Calculated properties

Al4P3As (R3m) by GFN1-xTB (tight binding) → volume of the conventional unit cell (hexagonal axes) 515.2 Å³, number of formula units Z 3
Re9C (P-6m2) by r²SCAN → volume of the conventional unit cell (Z = 1) 137.6 Å³
Hf2AlC (C2/m) by PET-OMat-S (machine-learned potential) → volume of the conventional unit cell 133.6 Å³, number of atoms in the cell 8
Ca3Zr2S4Te3 (I4mm) by MACE-MPA-0 (machine-learned potential) → volume of the conventional unit cell 711.4 Å³, number of formula units Z 2